Computed values

When SrCu2BSe4 (space group I-42m) is calculated with r²SCAN, the volume per atom is 20.4 Å³ per atom.
When HgBe2In2I6 (space group P-1) is calculated with r2SCAN+rVV10, the volume per atom is 35.1 Å³ per atom.